tetragonal VAu2Zn (No. 123)
functional: DFT-r2SCAN
E above hull: 0.0 meV per atom
cohesive energy of the solid: 3.45 eV/atom
density of states at the Fermi level: 0.42 per eV per atom
Sommerfeld constant without mass enhancement: 3.96 mJ/(mol K²)
crystal density: 13.32 g/cm^3
formation energy E_f calculated with spin–orbit coupling (SOC): -0.224 eV/atom

orthorhombic Mg4Sn3 (No. 71)
functional: DFT-r2SCAN
E above hull: 138 meV per atom
cohesive energy of the solid: 2.46 eV/atom
density of states at the Fermi level: 0.35 per eV per atom
Sommerfeld constant without mass enhancement: 5.81 mJ/(mol K²)
crystal density: 4.62 g/cm^3
formation energy E_f calculated with spin–orbit coupling (SOC): -0.085 eV/atom

monoclinic CaPd3P2 (No. 12)
functional: DFT-r2SCAN
E above hull: 31 meV per atom
cohesive energy of the solid: 4.36 eV/atom
density of states at the Fermi level: 0.45 per eV per atom
Sommerfeld constant without mass enhancement: 6.36 mJ/(mol K²)
crystal density: 7.02 g/cm^3

YPd15In4 (P4/mmm)
functional: DFT-r2SCAN
E above hull: 25 meV per atom
cohesive energy of the solid: 4.31 eV/atom
density of states at the Fermi level: 0.69 per eV per atom
Sommerfeld constant without mass enhancement: 32.2 mJ/(mol K²)
crystal density: 10.97 g/cm^3

rhombohedral BaRhIrCu (No. 160)
functional: DFT-r2SCAN
E above hull: 36 meV per atom
cohesive energy of the solid: 4.80 eV/atom
density of states at the Fermi level: 0.63 per eV per atom
Sommerfeld constant without mass enhancement: 5.92 mJ/(mol K²)
crystal density: 9.08 g/cm^3
formation energy E_f calculated with spin–orbit coupling (SOC): -0.175 eV/atom

tetragonal V2CrRu (No. 123)
functional: DFT-r2SCAN
E above hull: 19 meV per atom
cohesive energy of the solid: 5.04 eV/atom
density of states at the Fermi level: 0.54 per eV per atom
Sommerfeld constant without mass enhancement: 5.08 mJ/(mol K²)
crystal density: 8.20 g/cm^3

Sc5MoRu6 (Immm)
functional: DFT-r2SCAN
E above hull: 0.0 meV per atom
cohesive energy of the solid: 5.83 eV/atom
density of states at the Fermi level: 0.45 per eV per atom
Sommerfeld constant without mass enhancement: 12.7 mJ/(mol K²)
crystal density: 8.03 g/cm^3

hexagonal LuPdIn (No. 189)
functional: DFT-r2SCAN
E above hull: 0.0 meV per atom
cohesive energy of the solid: 4.47 eV/atom
density of states at the Fermi level: 0.70 per eV per atom
Sommerfeld constant without mass enhancement: 4.95 mJ/(mol K²)
crystal density: 10.58 g/cm^3

CoNi5Pd12 (Cmmm)
functional: DFT-r2SCAN
E above hull: 4 meV per atom
cohesive energy of the solid: 4.31 eV/atom
density of states at the Fermi level: 0.82 per eV per atom
Sommerfeld constant without mass enhancement: 34.6 mJ/(mol K²)
crystal density: 11 g/cm^3

La2MgSi2 (P4/mbm)
functional: DFT-r2SCAN
E above hull: 0.0 meV per atom
cohesive energy of the solid: 4.51 eV/atom
density of states at the Fermi level: 0.37 per eV per atom
Sommerfeld constant without mass enhancement: 4.30 mJ/(mol K²)
crystal density: 4.66 g/cm^3

cubic Zr2TcIr (No. 225)
functional: DFT-r2SCAN
E above hull: 0.0 meV per atom
cohesive energy of the solid: 6.99 eV/atom
density of states at the Fermi level: 0.22 per eV per atom
Sommerfeld constant without mass enhancement: 2.12 mJ/(mol K²)
crystal density: 11.14 g/cm^3
formation energy E_f calculated with spin–orbit coupling (SOC): -0.793 eV/atom

Y5C (R-3m)
functional: DFT-r2SCAN
E above hull: 31 meV per atom
cohesive energy of the solid: 4.88 eV/atom
density of states at the Fermi level: 0.81 per eV per atom
Sommerfeld constant without mass enhancement: 11.52 mJ/(mol K²)
crystal density: 4.43 g/cm^3

orthorhombic TaFeB (No. 51)
functional: DFT-r2SCAN
E above hull: 48 meV per atom
cohesive energy of the solid: 6.82 eV/atom
density of states at the Fermi level: 0.41 per eV per atom
Sommerfeld constant without mass enhancement: 2.88 mJ/(mol K²)
crystal density: 12.48 g/cm^3
formation energy E_f calculated with spin–orbit coupling (SOC): -0.551 eV/atom

triclinic HgVBr3 (No. 2)
functional: r2SCAN+U+rVV10
E above hull: 169 meV per atom
density of states at the Fermi level: 0.25 per eV per atom
Sommerfeld constant without mass enhancement: 2.95 mJ/(mol K²)
crystal density: 5.17 g/cm^3
formation energy E_f calculated with spin–orbit coupling (SOC): -0.734 eV/atom

cubic YMgPtAg (No. 216)
functional: DFT-r2SCAN
E above hull: 82 meV per atom
cohesive energy of the solid: 4.29 eV/atom
density of states at the Fermi level: 0.60 per eV per atom
Sommerfeld constant without mass enhancement: 5.68 mJ/(mol K²)
crystal density: 8.76 g/cm^3
formation energy E_f calculated with spin–orbit coupling (SOC): -0.684 eV/atom

orthorhombic Zr6Mn2Pt (No. 71)
functional: DFT-r2SCAN
E above hull: 112 meV per atom
cohesive energy of the solid: 5.37 eV/atom
density of states at the Fermi level: 0.92 per eV per atom
Sommerfeld constant without mass enhancement: 19.53 mJ/(mol K²)
crystal density: 7.85 g/cm^3
formation energy E_f calculated with spin–orbit coupling (SOC): -0.226 eV/atom

SnTa3Te6 (P63/mcm)
functional: r2SCAN+rVV10
E above hull: 73 meV per atom
cohesive energy of the solid: 4.67 eV/atom
density of states at the Fermi level: 0.38 per eV per atom
Sommerfeld constant without mass enhancement: 9.0 mJ/(mol K²)
crystal density: 8.25 g/cm^3
formation energy E_f calculated with spin–orbit coupling (SOC): -0.315 eV/atom

tetragonal Fe8Ir (No. 139)
functional: DFT-r2SCAN
E above hull: 6 meV per atom
cohesive energy of the solid: 5.02 eV/atom
density of states at the Fermi level: 0.67 per eV per atom
Sommerfeld constant without mass enhancement: 14.31 mJ/(mol K²)
crystal density: 9.67 g/cm^3
formation energy E_f calculated with spin–orbit coupling (SOC): -0.080 eV/atom

orthorhombic Zr3CuO (No. 63)
functional: DFT-r2SCAN
E above hull: 8 meV per atom
cohesive energy of the solid: 6.04 eV/atom
density of states at the Fermi level: 0.74 per eV per atom
Sommerfeld constant without mass enhancement: 8.70 mJ/(mol K²)
crystal density: 7.14 g/cm^3

orthorhombic Hf5TiIn6 (No. 71)
functional: DFT-r2SCAN
E above hull: 4 meV per atom
cohesive energy of the solid: 4.50 eV/atom
density of states at the Fermi level: 0.59 per eV per atom
Sommerfeld constant without mass enhancement: 16.6 mJ/(mol K²)
crystal density: 10.74 g/cm^3
formation energy E_f calculated with spin–orbit coupling (SOC): -0.257 eV/atom

PdPt3Sb8 (R-3)
functional: DFT-r2SCAN
E above hull: 1 meV per atom
cohesive energy of the solid: 3.94 eV/atom
density of states at the Fermi level: 0.13 per eV per atom
Sommerfeld constant without mass enhancement: 3.8 mJ/(mol K²)
crystal density: 10.03 g/cm^3
formation energy E_f calculated with spin–orbit coupling (SOC): -0.471 eV/atom

rhombohedral Y3MgN (No. 167)
functional: DFT-r2SCAN
E above hull: 0.0 meV per atom
cohesive energy of the solid: 4.60 eV/atom
density of states at the Fermi level: 0.51 per eV per atom
Sommerfeld constant without mass enhancement: 6.00 mJ/(mol K²)
crystal density: 4.37 g/cm^3

La2Ni3IrSi4 (P-4m2)
functional: DFT-r2SCAN
E above hull: 0.0 meV per atom
cohesive energy of the solid: 5.63 eV/atom
density of states at the Fermi level: 0.47 per eV per atom
Sommerfeld constant without mass enhancement: 11.1 mJ/(mol K²)
crystal density: 7.67 g/cm^3
formation energy E_f calculated with spin–orbit coupling (SOC): -0.865 eV/atom

tetragonal SrMnNiP2 (No. 119)
functional: DFT-r2SCAN
E above hull: 38 meV per atom
cohesive energy of the solid: 4.19 eV/atom
density of states at the Fermi level: 0.35 per eV per atom
Sommerfeld constant without mass enhancement: 4.10 mJ/(mol K²)
crystal density: 4.88 g/cm^3

tetragonal NbMn4P2 (No. 136)
functional: DFT-r2SCAN
E above hull: 127 meV per atom
cohesive energy of the solid: 4.21 eV/atom
density of states at the Fermi level: 0.56 per eV per atom
Sommerfeld constant without mass enhancement: 9.24 mJ/(mol K²)
crystal density: 7.16 g/cm^3

rhombohedral AgAu2Cd4 (No. 166)
functional: DFT-r2SCAN
E above hull: 0.0 meV per atom
cohesive energy of the solid: 2.18 eV/atom
density of states at the Fermi level: 0.29 per eV per atom
Sommerfeld constant without mass enhancement: 4.69 mJ/(mol K²)
crystal density: 11.05 g/cm^3
formation energy E_f calculated with spin–orbit coupling (SOC): -0.187 eV/atom

orthorhombic Ag7Au5 (No. 25)
functional: DFT-r2SCAN
E above hull: 23 meV per atom
cohesive energy of the solid: 3.15 eV/atom
density of states at the Fermi level: 0.26 per eV per atom
Sommerfeld constant without mass enhancement: 7.4 mJ/(mol K²)
crystal density: 13.87 g/cm^3
formation energy E_f calculated with spin–orbit coupling (SOC): -0.049 eV/atom

cubic TiMo2Al (No. 216)
functional: DFT-r2SCAN
E above hull: 92 meV per atom
cohesive energy of the solid: 5.10 eV/atom
density of states at the Fermi level: 0.96 per eV per atom
Sommerfeld constant without mass enhancement: 9.08 mJ/(mol K²)
crystal density: 7.14 g/cm^3

tetragonal Y2Pd4AlSi3 (No. 115)
functional: DFT-r2SCAN
E above hull: 32 meV per atom
cohesive energy of the solid: 5.18 eV/atom
density of states at the Fermi level: 0.47 per eV per atom
Sommerfeld constant without mass enhancement: 11.1 mJ/(mol K²)
crystal density: 6.85 g/cm^3

tetragonal Ni2Pt3Ag (No. 123)
functional: DFT-r2SCAN
E above hull: 26 meV per atom
cohesive energy of the solid: 4.96 eV/atom
density of states at the Fermi level: 0.82 per eV per atom
Sommerfeld constant without mass enhancement: 11.58 mJ/(mol K²)
crystal density: 15.85 g/cm^3
formation energy E_f calculated with spin–orbit coupling (SOC): -0.076 eV/atom

cubic ScCo2Ge (No. 225)
functional: DFT-r2SCAN
E above hull: 108 meV per atom
cohesive energy of the solid: 4.75 eV/atom
density of states at the Fermi level: 0.23 per eV per atom
Sommerfeld constant without mass enhancement: 2.16 mJ/(mol K²)
crystal density: 7.43 g/cm^3

monoclinic BaInN (No. 12)
functional: r2SCAN+rVV10
E above hull: 82 meV per atom
cohesive energy of the solid: 3.85 eV/atom
density of states at the Fermi level: 0.26 per eV per atom
Sommerfeld constant without mass enhancement: 1.83 mJ/(mol K²)
crystal density: 5.55 g/cm^3